First-principles data

r²SCAN+rVV10 run on amorphous Ti73Ta14Zn13 oxide (remark: a learned potential made the glass; this method failed its lab check; its conductivities tend to be low) finished: Allen–Feldman thermal conductivity κAF at T = 100 K = 0.464 W/m-K, Allen–Feldman thermal conductivity κAF at T = 150 K = 0.681 W/m-K, Allen–Feldman thermal conductivity κAF at T = 200 K = 0.840 W/m-K, Allen–Feldman thermal conductivity κAF at T = 250 K = 0.955 W/m-K, Allen–Feldman thermal conductivity κAF at T = 400 K = 1.14 W/m-K, Allen–Feldman thermal conductivity κAF at T = 500 K = 1.20 W/m-K
r2SCAN run on TiSn15O32(010) [Fmmm, No. 69] finished: γ_surf = 1.38 J/m²
r2SCAN run on K4SrSi3O9 [Ama2] finished: powder d_eff = 0.14 pm/V, maximum SHG coefficient d for parallel pump and harmonic polarizations = 0.24 pm/V, Miller's delta = 0.040 pm/V
r²SCAN+rVV10 run on RbCuThS3 [Cmcm, No. 63] (remark: without LO-TO splitting) finished: highest phonon wavenumber at q = 0 (without LO–TO splitting) = 347 cm⁻¹